| crystal | space group | case | theory | remark | result |
|---|---|---|---|---|---|
| rhombohedral CuF₆Fe | R3̄, No. 148 | - | r2SCAN+U | - | saturation magnetization 0.37 T |
| tetragonal AgMgRbTe₂ | I4̄m2, No. 119 | - | DFT (r2SCAN) | - | me* 0.19 m₀ |
| monoclinic La₂O₉Ti₃ | C2/m, No. 12 | - | DFT (r2SCAN) | - | Pugh ratio (K/G) 2.08; longitudinal acoustic velocity 7.84 km/s; shear wave velocity 4.24 km/s; Debye sound velocity vD 4.74 km/s; θD 608 K; κL,min 1.7 W/(m·K) |
| KCaF3 | Pnma | interstitial Ca | hybrid DFT (HSE06) | further charges may be stable | transition level ε(2+/0) measured from the VBM 8.08 eV; transition level ε(2+/0) measured down from the CBM 0.89 eV |
| WO3 | I-42d | - | DFT (r2SCAN) | - | self-trapping energy EST for electrons 0.18 eV; electron polaron level below the CBM 0.76 eV |
| rhombohedral Ba₂O₈Pt₃ | R3̄m, No. 166 | at 600 K | DFT (r2SCAN) | - | lattice component of thermal conductivity (κl) 5.8 W/(m·K); kL (no isotope scattering) 5.8 W/(m·K); lattice thermal conductivity including grain-boundary scattering (100 nm grains) 4.3 W/(m·K); lattice thermal diffusivity 2.4 mm²/s; CV/V 2.47 MJ/(m³ K); heat-capacity-weighted anharmonic phonon linewidth as a percentage of frequency 2.1 |
| rhombohedral Cu₃Mg₂Rh | R3̄m, No. 166 | - | DFT (r2SCAN) | - | reflectance at 450 nm 66 %; reflectance at 550 nm 69 %; reflectance at 633 nm 67 %; reflectance at 650 nm 66 % |
| cubic Cu₃MgScSe₄ | P4̄3m, No. 215 | - | DFT (r2SCAN) | - | bulk modulus 63 GPa |
| CoNiPd2 | P4/mmm | - | r2SCAN + SOC | - | total spin magnetisation (μ₀M_spin) 0.80 T |
| monoclinic Au₅Cu₂La₅ | C2/m, No. 12 | - | DFT (r2SCAN) | - | heat of formation -0.71 eV/atom |
| tetragonal B₂VW₂ | P4/mbm, No. 127 | - | DFT (r2SCAN) | - | lightness in the CIE L*a*b* color space 80; CIELAB a* (+ red, − green) -2; CIELAB b* 4; CIE 1976 a,b chroma 4 |
| InGaAl3N5 | Cm | neutral Al vacancy (site 3 of 3), 30-atom cell | DFT (LDA) | - | net spin magnetisation per cell 2.999 μ_B; maximum spin magnetic moment on a single atom 0.640 μ_B |
| cubic GaNbPt | F4̄3m, No. 216 | at 600 K | DFT (r2SCAN) | - | frequency at which the normalised accumulated lattice thermal conductivity reaches 50% 71 cm-1; frequency at which the normalised accumulated lattice thermal conductivity reaches 90% 145 cm-1 |
| orthorhombic H₃MgNi₂ | Cmce, No. 64 | - | DFT (r2SCAN) | - | zz component of the Mg electric-field-gradient tensor in its principal axis system -1.84 ×10²¹ V/m²; EFG asymmetry parameter η at the Mg site 0.69; absolute value of the nuclear quadrupole coupling constant of magnesium 8.84 MHz; highest pure quadrupole resonance frequency of magnesium 2.46 MHz; zz component of the Ni electric-field-gradient tensor in its principal axis system -1.73 ×10²¹ V/m²; EFG asymmetry parameter η at the Ni site 0.25 |
| maleevite (B₂BaO₈Si₂) | - | electron transport | r2SCAN + SOC | - | peak relaxation-time-normalized power factor at 300 K 3.0 ×10¹⁰ W/(m K² s); peak relaxation-time-normalized power factor at 600 K 8.1 ×10¹⁰ W/(m K² s); peak relaxation-time-normalized power factor at 900 K 14 ×10¹⁰ W/(m K² s) |
| P63/mmc AuSn(0001) on I-42d AgGaTe2(101) | - | - | r2SCAN+rVV10 with HSE06 band edges | this method failed a lab check: a barrier's change between two metals on one substrate | ΦBn 0.741 eV; ΦBp 0.318 eV |
| orthorhombic LaRhSi | Pnma, No. 62 | - | DFT (r2SCAN) | - | mean atoms-in-molecules (AIM) charge on La 1.32 e; mean atoms-in-molecules (AIM) charge on Rh -1.08 e; mean atoms-in-molecules (AIM) charge on Si -0.24 e |
| triclinic C₁₀H₁₈N₄O₄S₃ | P1̄, No. 2 | - | r2SCAN+rVV10 shifted to the HSE06 gap | - | long-wavelength index of refraction 1.71; optical dielectric constant 2.91; refractive index n (λ = 589 nm) 1.73; long-wavelength refractive-index anisotropy 0.125; birefringence at a wavelength of 589 nm 0.135; Abbe number 36 |
| Sr3Cu2TaO9 | P-3m1 | - | DFT (r2SCAN) | - | bulk modulus 158 GPa |
| Y6PdS4 | Cmcm | - | DFT (r2SCAN) | - | density of states at the Fermi energy 0.47 per eV per atom |
| orthorhombic Cs₂F₆V | Immm, No. 71 | - | r2SCAN+U | - | phonon cut-off frequency ν_max 655 cm-1; maximum longitudinal phonon frequency at the Gamma point 655 cm-1; mean phonon frequency 231 cm-1; Debye temperature from the mean lattice vibrational frequency 443 K; widest phononic band gap 129 cm-1; zero-point energy 43.0 meV/atom |
| orthorhombic Ca₂Co₂NSi | Immm, No. 71 | -1.5% biaxial strain in the (010) plane, other dimensions held | DFT (r2SCAN) | - | D(E) averaged from about 0.2 eV below to about 0.2 eV above EF 0.476 states/eV per atom; strain energy Es 5.283 meV/atom; mean in-plane stress (negative in compression) -3.411 GPa |
| tetragonal CrO₃Sr | P4/mbm, No. 127 | - | r2SCAN+U | - | m* of holes parallel to the (001) plane 1.9 m₀ |
| cubic TmMg(110)/monoclinic niobium pentoxide (100) interface | - | - | r2SCAN+rVV10 | this method failed a lab check: work of separation | ideal work of separation (W_sep) 4.32 J/m2 |